First-principles data

- glassy TeO₂-doped HfO₂ (8 mol% TeO₂): r²SCAN+rVV10 (remark: a learned potential made the glass) gravimetric density 9.141 g/cm3, Young's modulus of elasticity 132.875 GPa, mean cation coordination number 6.340, average bond length 2.107 angstrom, formation energy -3.509 eV per atom
- USn2 (Cmmm): DFT-PBEsol volumetric mass density 10.95 g/cm3, ⟨dNN⟩ 3.118 angstrom, a-axis length 4.374 angstrom, unit cell dimension b 14.31 angstrom, unit-cell edge length c 4.610 angstrom, average Sn-site bond length (12 nearest neighbors) 3.243 angstrom
- HfWO₅ (P1̄, #2): r²SCAN+rVV10 volumetric mass density 8.20 g/cm3, E_hull (compound itself excluded from the hull) 24 meV atom⁻¹, cohesive energy per atom 7.15 eV per atom
- Be₁₃C₅N₂ (I4̄m2, #119): DFT-r2SCAN volumetric mass density 2.52 g/cm3, E_hull (compound itself excluded from the hull) 52 meV atom⁻¹, cohesive energy per atom 5.32 eV per atom
- Th₄Mn₂Ni₈Be₃Si₃As₄N₄ (I4/mmm, #139): DFT-r2SCAN volumetric mass density 8.03 g/cm3, E_hull (compound itself excluded from the hull) 116 meV atom⁻¹, cohesive energy per atom 5.35 eV per atom, DOS at the Fermi level 0.27 per eV per atom
- FeTiO₃ (Cc, #9): r²SCAN+U volumetric mass density 4.78 g/cm3, E_hull (compound itself excluded from the hull) 25 meV atom⁻¹ [observed: FeTiO3 (rhombohedral, R-3): density = 4.72 g/cm³ (298 K)]
- Ti₂Fe₂Ir₂ZnSi (R3̄m, #166): DFT-PBEsol volumetric mass density 11.26 g/cm3, E_hull (compound itself excluded from the hull) 55 meV atom⁻¹, DOS at the Fermi level 0.06 per eV per atom
- Be₁₅SiB₂C₆ (Imm2, #44): DFT-r2SCAN volumetric mass density 2.47 g/cm3, E_hull (compound itself excluded from the hull) 65 meV atom⁻¹, cohesive energy per atom 5.16 eV per atom
- MgHgZn₂Te₄ (C2, #5): DFT-HSE06 volumetric mass density 5.686 g/cm3, ⟨dNN⟩ 2.703 angstrom
- amorphous In50Si30Zn20 oxide: r²SCAN+rVV10 (remark: a learned potential made the glass) specific mass 5.26 g/cm3
- Mn₂NiGaC (P4/mmm, #123): DFT-r2SCAN volumetric mass density 7.14 g/cm3
- Cs₂Cd₂O₃ (C2/m, #12): DFT-r2SCAN volumetric mass density 5.77 g/cm3, cohesive energy per atom 2.97 eV per atom
- glassy B₀.₅₁Si₀.₄₉O₁.₂₃N₀.₃₅: r²SCAN+rVV10 (remark: a learned potential made the glass) gravimetric density 2.178 g/cm3, Young's modulus of elasticity 63.455 GPa, mean cation coordination number 3.457, average bond length 1.541 angstrom, formation energy -2.297 eV per atom
- V₄Fe₄Co (I4/mmm, #139): DFT-r2SCAN (remark: doubtful) volumetric mass density 7.449 g/cm3, ⟨dNN⟩ 2.422 angstrom, a-axis length 7.531 angstrom, unit-cell edge length c 3.821 angstrom, average Fe-site bond length (12 nearest neighbors) 2.558 angstrom
- NiNb₃Se₆ (P6₃22, #182): DFT-r2SCAN volumetric mass density 6.76 g/cm3, E_hull (compound itself excluded from the hull) 6 meV atom⁻¹, cohesive energy per atom 4.84 eV per atom, DOS at the Fermi level 0.34 per eV per atom
- Ni2TiAl (Fm-3m): DFT-r2SCAN volumetric mass density 6.39 g/cm3, E_hull (compound itself excluded from the hull) -53 meV atom⁻¹, cohesive energy per atom 5.03 eV per atom, DOS at the Fermi level 0.83 per eV per atom [observed: density = 6.38 g/cm³ (DO3)]